Simulation summary

Within r2SCAN+rVV10, RbSrYCl6 (P-31c) is found to have a magnitude of e²qQ/h at the Cl site of 6.10 MHz and a highest ν_NQR(Cl) of 3.38 MHz.
Within r²SCAN, Sc2MgAu (P4/mmm, tetragonal) is found to have a magnitude of e²qQ/h at the Mg site of 5.78 MHz and a highest ν_NQR(Mg) of 1.73 MHz.
Within r2SCAN+U+rVV10, AlCrCl6 (C2, monoclinic) is found to have a magnitude of e²qQ/h at the Cr site of 0.893 MHz and a highest ν_NQR(Cr) of 0.447 MHz.
Within r²SCAN, ScNbB3 (Cmcm) is found to have a magnitude of e²qQ/h at the Nb site of 47.6 MHz and a highest ν_NQR(Nb) of 7.84 MHz.
Within r²SCAN, TiNbGa6 (P4/mmm, tetragonal) is found to have a magnitude of e²qQ/h at the Nb site of 40.7 MHz and a highest ν_NQR(Nb) of 6.79 MHz.
La3Au2In3 (P-62m, hexagonal) was studied in r²SCAN, where its magnitude of e²qQ/h at the In site equals 172 MHz and its highest ν_NQR(In) equals 28.6 MHz.
BaCuZn4 (C2/m) was studied in r²SCAN, where its magnitude of e²qQ/h at the Cu site equals 3.34 MHz and its highest ν_NQR(Cu) equals 1.78 MHz.
LaGa3(BO3)4 (R32, rhombohedral) was studied in r²SCAN, where its magnitude of e²qQ/h at the Ga site equals 4.68 MHz and its highest ν_NQR(Ga) equals 2.57 MHz.
MgZr2N (R3m, rhombohedral) was studied in r²SCAN, where its magnitude of e²qQ/h at the N site equals 0.141 MHz and its highest ν_NQR(N) equals 0.106 MHz.
CaLaMgNbO6 (Cm, monoclinic) was studied in r²SCAN, where its magnitude of e²qQ/h at the La site equals 70.8 MHz, its highest ν_NQR(La) equals 14.6 MHz, its Vzz(Mg) equals 0.55 ×10²¹ V/m², its asymmetry parameter of the electric field gradient at Mg equals 0.80, its magnitude of e²qQ/h at the Mg site equals 2.66 MHz and its highest ν_NQR(Mg) equals 0.726 MHz.
Within r²SCAN, Sr2Ca2Pt3 (R-3m, rhombohedral) is found to have a magnitude of e²qQ/h at the Ca site of 1.77 MHz and a highest ν_NQR(Ca) of 0.380 MHz.
Within r²SCAN, Ca2Pd4CuSb3 (P-4m2, tetragonal) is found to have a magnitude of e²qQ/h at the Cu site of 12.4 MHz and a highest ν_NQR(Cu) of 6.19 MHz.
(C4H8N10)Cl2·2H2O (P-1, triclinic) was studied in r2SCAN+rVV10, where its magnitude of e²qQ/h at the Cl site equals 3.31 MHz and its highest ν_NQR(Cl) equals 1.85 MHz.
Ca2MgPt3Al4 (P-4m2, tetragonal) was studied in r²SCAN, where its magnitude of e²qQ/h at the Mg site equals 1.47 MHz and its highest ν_NQR(Mg) equals 0.440 MHz.
RbNiRhBr6 (P312, trigonal) was studied in r2SCAN+U+rVV10, where its magnitude of e²qQ/h at the Ni site equals 1.94 MHz, its highest ν_NQR(Ni) equals 0.968 MHz, its Vzz(Rh) equals 1.14 ×10²¹ V/m², its asymmetry parameter of the electric field gradient at Rh equals 0.00, its Vzz(Br) equals 32.9 ×10²¹ V/m² and its asymmetry parameter of the electric field gradient at Br equals 0.92.
Within r²SCAN, ScMoB2 (Pmc21, orthorhombic) is found to have a magnitude of e²qQ/h at the Mo site of 4.00 MHz and a highest ν_NQR(Mo) of 1.17 MHz.
Within r2SCAN+U, In2VO5 (Cmcm, orthorhombic) is found to have a magnitude of e²qQ/h at the V site of 15.4 MHz and a highest ν_NQR(V) of 3.29 MHz.
Within r2SCAN+rVV10, Sr2ScGeSe5 (Cmc21, orthorhombic) is found to have a magnitude of e²qQ/h at the Ge site of 35.9 MHz and a highest ν_NQR(Ge) of 5.61 MHz.
Within r²SCAN, Hf6ZnAl2 (P-62m) is found to have a magnitude of e²qQ/h at the Al site of 12.0 MHz and a highest ν_NQR(Al) of 3.59 MHz.
Within r²SCAN, BaLaN4 (C2, monoclinic) is found to have a magnitude of e²qQ/h at the La site of 47.0 MHz and a highest ν_NQR(La) of 10.0 MHz.
CoNi14Cu (Amm2, orthorhombic) was studied in r²SCAN, where its magnitude of e²qQ/h at the Cu site equals 6.55 MHz and its highest ν_NQR(Cu) equals 3.46 MHz.
LaAsSe3 (Pnma) was studied in r²SCAN, where its magnitude of e²qQ/h at the As site equals 37.2 MHz and its highest ν_NQR(As) equals 20.7 MHz.
Within r²SCAN, Pd2TiIn (P63/mmc) is found to have a magnitude of e²qQ/h at the Ti site of 55.3 MHz, a highest ν_NQR(Ti) of 11.9 MHz, a Vzz(In) of -9.70 ×10²¹ V/m², an asymmetry parameter of the electric field gradient at In of 0.00, a magnitude of e²qQ/h at the In site of 181 MHz and a highest ν_NQR(In) of 30.2 MHz.
Within r2SCAN+rVV10, GeNbTe (P4/nmm, tetragonal) is found to have a magnitude of e²qQ/h at the Nb site of 19.5 MHz, a highest ν_NQR(Nb) of 3.25 MHz, a Vzz(Te) of -5.71 ×10²¹ V/m² and an asymmetry parameter of the electric field gradient at Te of 0.00.
MgB (Fmmm, orthorhombic) was studied in r²SCAN, where its magnitude of e²qQ/h at the B site equals 1.65 MHz and its highest ν_NQR(B) equals 0.826 MHz.
Within r²SCAN, SrP3N6H (P21/c, monoclinic) is found to have a magnitude of e²qQ/h at the H site of 0.215 MHz and a highest ν_NQR(H) of 0.171 MHz.
CsCuPaS4 (P21/m, monoclinic) was studied in r2SCAN+rVV10, where its magnitude of e²qQ/h at the Cu site equals 24.1 MHz and its highest ν_NQR(Cu) equals 13.5 MHz.
Ti4TaBi (P-1, triclinic) was studied in r²SCAN, where its magnitude of e²qQ/h at the Bi site equals 113 MHz and its highest ν_NQR(Bi) equals 17.6 MHz.
Y6CuBi2 (P-62m, hexagonal) was studied in r2SCAN+rVV10, where its magnitude of e²qQ/h at the Bi site equals 62.2 MHz and its highest ν_NQR(Bi) equals 10.4 MHz.
Within r²SCAN, Hf3Ir2In3 (P-62m, hexagonal) is found to have a magnitude of e²qQ/h at the In site of 162 MHz and a highest ν_NQR(In) of 26.9 MHz.
V3GaAl (C2/m, monoclinic) was studied in r²SCAN, where its magnitude of e²qQ/h at the Al site equals 6.59 MHz and its highest ν_NQR(Al) equals 1.98 MHz.
BaCaMgP2 (Cmc21) was studied in r2SCAN+rVV10, where its magnitude of e²qQ/h at the Ca site equals 1.90 MHz, its highest ν_NQR(Ca) equals 0.403 MHz, its Vzz(Mg) equals 0.95 ×10²¹ V/m², its asymmetry parameter of the electric field gradient at Mg equals 0.93, its magnitude of e²qQ/h at the Mg site equals 4.55 MHz and its highest ν_NQR(Mg) equals 1.22 MHz.